Calculated properties

Mn5(HAsO4)2(AsO4)2·4H2O (C2/c) was studied in r2SCAN+U shifted to the HSE06 gap, where its threshold energy for direct absorption of 1 per micrometer equals 4.62 eV, its theoretical onset energy in excess of the band gap E_g equals 0.88 eV, its threshold energy for direct absorption of 10 per micrometer equals 5.80 eV, its α_dir(589 nm) equals 0.00 per μm and its photovoltaic efficiency limit of a 0.5 μm film from direct optical transitions equals 0.0 %.
PbAl2I2Br6 (C2/m) was studied in r2SCAN+rVV10 shifted to the HSE06 gap, where its threshold energy for direct absorption of 1 per micrometer equals 4.10 eV, its theoretical onset energy in excess of the band gap E_g equals 0.13 eV, its threshold energy for direct absorption of 10 per micrometer equals 4.60 eV, its α_dir(589 nm) equals 0.00 per μm and its photovoltaic efficiency limit of a 0.5 μm film from direct optical transitions equals 0.0 %.
Within r2SCAN shifted to the HSE06 gap, Na2Sr(CO3)2 (R-3) is found to have a threshold energy for direct absorption of 1 per micrometer of 7.01 eV, a theoretical onset energy in excess of the band gap E_g of 0.88 eV, a threshold energy for direct absorption of 10 per micrometer of 8.16 eV, an α_dir(589 nm) of 0.00 per μm and a photovoltaic efficiency limit of a 0.5 μm film from direct optical transitions of 0.0 %.
CsU(PO4)2 (C2/m) was studied in r2SCAN+U shifted to the HSE06 gap, where its threshold energy for direct absorption of 1 per micrometer equals 4.44 eV, its theoretical onset energy in excess of the band gap E_g equals 0.39 eV, its threshold energy for direct absorption of 10 per micrometer equals 4.56 eV, its α_dir(589 nm) equals 0.00 per μm and its photovoltaic efficiency limit of a 0.5 μm film from direct optical transitions equals 0.0 %.
C4H12Cl2CoN20 (P4nc) was studied in r2SCAN+rVV10 shifted to the HSE06 gap, where its threshold energy for direct absorption of 1 per micrometer equals 5.37 eV, its theoretical onset energy in excess of the band gap E_g equals 0.76 eV, its threshold energy for direct absorption of 10 per micrometer equals 5.42 eV, its α_dir(589 nm) equals 0.00 per μm and its photovoltaic efficiency limit of a 0.5 μm film from direct optical transitions equals 0.0 %.
Within r2SCAN+U shifted to the HSE06 gap, LiCr(PO4)F (P-1) is found to have a threshold energy for direct absorption of 1 per micrometer of 4.77 eV, a theoretical onset energy in excess of the band gap E_g of 0.56 eV, a threshold energy for direct absorption of 10 per micrometer of 5.41 eV, an α_dir(589 nm) of 0.00 per μm and a photovoltaic efficiency limit of a 0.5 μm film from direct optical transitions of 0.0 %.
Ba2LaPaO6 (P21/c) was studied in r2SCAN shifted to the HSE06 gap + spin-orbit coupling, where its threshold energy for direct absorption of 1 per micrometer equals 5.86 eV, its theoretical onset energy in excess of the band gap E_g equals 0.93 eV, its threshold energy for direct absorption of 10 per micrometer equals 6.56 eV, its α_dir(589 nm) equals 0.00 per μm and its photovoltaic efficiency limit of a 0.5 μm film from direct optical transitions equals 0.0 %.
NaMgCrCl6 (P-31c) was studied in r2SCAN+U shifted to the HSE06 gap, where its threshold energy for direct absorption of 1 per micrometer equals 4.14 eV, its theoretical onset energy in excess of the band gap E_g equals 0.05 eV, its threshold energy for direct absorption of 10 per micrometer equals 4.37 eV, its α_dir(589 nm) equals 0.00 per μm and its photovoltaic efficiency limit of a 0.5 μm film from direct optical transitions equals 0.0 %.